Crystal  Symmetry  Theory  Result
RbHg2InCl8  P-1  r²SCAN+rVV10  rubidium electric field gradient (V_zz) -5.95 ×10²¹ V/m²; asymmetry parameter of the electric field gradient at Rb 0.28; absolute value of eQV_zz/h at the rubidium nucleus 19.2 MHz; highest NQR transition frequency for Rb 9.72 MHz; indium electric field gradient (V_zz) 12.9 ×10²¹ V/m²; asymmetry parameter of the electric field gradient at In 0.83
intermetallic MgAg6Ga2  C2/m  r2SCAN meta-GGA  magnesium electric field gradient (V_zz) -0.25 ×10²¹ V/m²; asymmetry parameter of the electric field gradient at Mg 0.52; absolute value of eQV_zz/h at the magnesium nucleus 1.18 MHz; highest NQR transition frequency for Mg 0.339 MHz; gallium electric field gradient (V_zz) 1.08 ×10²¹ V/m²; asymmetry parameter of the electric field gradient at Ga 0.70
CeYS3 (cerium yttrium sulfide)  Pnma  r2SCAN meta-GGA  yttrium electric field gradient (V_zz) -2.86 ×10²¹ V/m²; asymmetry parameter of the electric field gradient at Y 1
Pd2RhSe2  Ibam  r2SCAN meta-GGA  rhodium electric field gradient (V_zz) 4.28 ×10²¹ V/m²; asymmetry parameter of the electric field gradient at Rh 0.16; selenium electric field gradient (V_zz) -7.74 ×10²¹ V/m²; asymmetry parameter of the electric field gradient at Se 0.75
Co2PS3  P21  r2SCAN meta-GGA  phosphorus electric field gradient (V_zz) 9.66 ×10²¹ V/m²; asymmetry parameter of the electric field gradient at P 0.08
CaScAs (calcium scandium arsenide)  P4/nmm  r2SCAN meta-GGA  calcium electric field gradient (V_zz) -2.27 ×10²¹ V/m²; asymmetry parameter of the electric field gradient at Ca 0.27; absolute value of eQV_zz/h at the calcium nucleus 2.24 MHz; highest NQR transition frequency for Ca 0.477 MHz; scandium electric field gradient (V_zz) 1.38 ×10²¹ V/m²; asymmetry parameter of the electric field gradient at Sc 0.19
NaAlUO5 (sodium aluminum uranium oxide)  C2/c  r2SCAN meta-GGA  sodium electric field gradient (V_zz) 1.65 ×10²¹ V/m²; asymmetry parameter of the electric field gradient at Na 0.53; absolute value of eQV_zz/h at the sodium nucleus 4.15 MHz; highest NQR transition frequency for Na 2.17 MHz; aluminum electric field gradient (V_zz) -0.84 ×10²¹ V/m²; asymmetry parameter of the electric field gradient at Al 0.82
C16H13ClOS  Cc  r²SCAN+rVV10  oxygen electric field gradient (V_zz) -17.2 ×10²¹ V/m²; asymmetry parameter of the electric field gradient at O 0.13; absolute value of eQV_zz/h at the oxygen nucleus 10.7 MHz; highest NQR transition frequency for O 3.19 MHz; sulfur electric field gradient (V_zz) -22.0 ×10²¹ V/m²; asymmetry parameter of the electric field gradient at S 0.81
CeCuOTe  P21/m  r2SCAN meta-GGA  copper electric field gradient (V_zz) 0.41 ×10²¹ V/m²; asymmetry parameter of the electric field gradient at Cu 0.59; absolute value of eQV_zz/h at the copper nucleus 2.20 MHz; highest NQR transition frequency for Cu 1.16 MHz; oxygen electric field gradient (V_zz) -0.35 ×10²¹ V/m²; asymmetry parameter of the electric field gradient at O 0.40
intermetallic LaRh2In  P4/mmm  r2SCAN meta-GGA  indium electric field gradient (V_zz) 3.52 ×10²¹ V/m²; asymmetry parameter of the electric field gradient at In 0.00; absolute value of eQV_zz/h at the indium nucleus 65.7 MHz; highest NQR transition frequency for In 10.9 MHz
intermetallic Pd2Pt8In  C2/m  r2SCAN meta-GGA  palladium electric field gradient (V_zz) 1.39 ×10²¹ V/m²; absolute value of eQV_zz/h at the palladium nucleus 22.3 MHz; highest NQR transition frequency for Pd 6.66 MHz; indium electric field gradient (V_zz) -2.53 ×10²¹ V/m²; asymmetry parameter of the electric field gradient at In 0.42
Y2TiIr4P3  P-4m2  r2SCAN meta-GGA  yttrium electric field gradient (V_zz) -2.48 ×10²¹ V/m²; asymmetry parameter of the electric field gradient at Y 0.37; titanium electric field gradient (V_zz) -0.57 ×10²¹ V/m²; asymmetry parameter of the electric field gradient at Ti 0.00; absolute value of eQV_zz/h at the titanium nucleus 3.43 MHz; highest NQR transition frequency for Ti 0.734 MHz
ScCl3 (scandium chloride)  R-3  r²SCAN+rVV10  scandium electric field gradient (V_zz) 0.174 ×10²¹ V/m²; asymmetry parameter of the electric field gradient at Sc 0.00; absolute value of eQV_zz/h at the scandium nucleus 0.927 MHz; highest NQR transition frequency for Sc 0.199 MHz; chlorine electric field gradient (V_zz) -5.43 ×10²¹ V/m²; asymmetry parameter of the electric field gradient at Cl 0.35
Na2Rh2US6 (sodium rhodium uranium sulfide)  C2/m  r2SCAN meta-GGA  sodium electric field gradient (V_zz) -0.78 ×10²¹ V/m²; asymmetry parameter of the electric field gradient at Na 0.30; absolute value of eQV_zz/h at the sodium nucleus 1.95 MHz; highest NQR transition frequency for Na 0.990 MHz; rhodium electric field gradient (V_zz) -0.96 ×10²¹ V/m²; asymmetry parameter of the electric field gradient at Rh 0.25
CsRbNpS3 (cesium rubidium neptunium sulfide)  C2/c  r²SCAN+rVV10  cesium electric field gradient (V_zz) -4.30 ×10²¹ V/m²; asymmetry parameter of the electric field gradient at Cs 0.46; absolute value of eQV_zz/h at the cesium nucleus 0.357 MHz; highest NQR transition frequency for Cs 0.075 MHz; rubidium electric field gradient (V_zz) 3.93 ×10²¹ V/m²; asymmetry parameter of the electric field gradient at Rb 0.58
morinite (NaCa2Al2(PO4)2(OH)F4·2H2O)  -  r2SCAN meta-GGA  sodium electric field gradient (V_zz) -0.88 ×10²¹ V/m²; asymmetry parameter of the electric field gradient at Na 0.61; absolute value of eQV_zz/h at the sodium nucleus 2.22 MHz; highest NQR transition frequency for Na 1.18 MHz; calcium electric field gradient (V_zz) -1.64 ×10²¹ V/m²; asymmetry parameter of the electric field gradient at Ca 0.93
intermetallic Hf3Ga3Al2  Cmcm  r2SCAN meta-GGA  aluminum electric field gradient (V_zz) 1.40 ×10²¹ V/m²; asymmetry parameter of the electric field gradient at Al 0.49; absolute value of eQV_zz/h at the aluminum nucleus 4.97 MHz; highest NQR transition frequency for Al 1.43 MHz
intermetallic Pd3Ag  I4/mmm  r2SCAN meta-GGA  silver electric field gradient (V_zz) 0.75 ×10²¹ V/m²; asymmetry parameter of the electric field gradient at Ag 0.00
Zr2Ni2AlBi  I-42d  r2SCAN meta-GGA  bismuth electric field gradient (V_zz) 7.99 ×10²¹ V/m²; asymmetry parameter of the electric field gradient at Bi 0.00; absolute value of eQV_zz/h at the bismuth nucleus 81.5 MHz; highest NQR transition frequency for Bi 13.6 MHz
CsMnP2S7  C2  r²SCAN+rVV10  cesium electric field gradient (V_zz) 6.79 ×10²¹ V/m²; asymmetry parameter of the electric field gradient at Cs 0.76; absolute value of eQV_zz/h at the cesium nucleus 0.563 MHz; highest NQR transition frequency for Cs 0.113 MHz; manganese electric field gradient (V_zz) 2.34 ×10²¹ V/m²; asymmetry parameter of the electric field gradient at Mn 0.13
Ti2Te3 (titanium telluride)  R-3  r²SCAN+rVV10  tellurium electric field gradient (V_zz) 2.98 ×10²¹ V/m²; asymmetry parameter of the electric field gradient at Te 0.62
Ni2SnTe (nickel tin telluride)  P-6m2  r2SCAN meta-GGA  nickel electric field gradient (V_zz) -3.52 ×10²¹ V/m²; asymmetry parameter of the electric field gradient at Ni 0.00; absolute value of eQV_zz/h at the nickel nucleus 13.8 MHz; highest NQR transition frequency for Ni 6.90 MHz; tin electric field gradient (V_zz) 11.8 ×10²¹ V/m²; asymmetry parameter of the electric field gradient at Sn 0.00
NiSe2  P-3m1  r²SCAN+rVV10  nickel electric field gradient (V_zz) 0.81 ×10²¹ V/m²; asymmetry parameter of the electric field gradient at Ni 0.00; absolute value of eQV_zz/h at the nickel nucleus 3.18 MHz; highest NQR transition frequency for Ni 1.59 MHz; selenium electric field gradient (V_zz) 6.18 ×10²¹ V/m²; asymmetry parameter of the electric field gradient at Se 0.00
ZnIn2GaSn2  Ibam  r2SCAN meta-GGA  zinc electric field gradient (V_zz) 0.87 ×10²¹ V/m²; asymmetry parameter of the electric field gradient at Zn 0.52; absolute value of eQV_zz/h at the zinc nucleus 2.56 MHz; highest NQR transition frequency for Zn 0.732 MHz; indium electric field gradient (V_zz) 2.89 ×10²¹ V/m²; asymmetry parameter of the electric field gradient at In 0.86